crystal, symmetry, theory, result
Sc2RhIrGa4, Amm2, DFT-r2SCAN, modulus of elasticity in shear 36.0 GPa; Young's modulus 98.7 GPa; Poisson ratio (ν) 0.37; density ρ 8.30 g/cm³; modulus of hydrostatic compression 125 GPa; elastic anisotropy index Aᵁ 3.6
FrLiMnSe2, I-4m2, DFT-HSE06, calculated Eg^dir 3.33 eV; bandgap calculated with spin–orbit coupling (SOC) 3.10 eV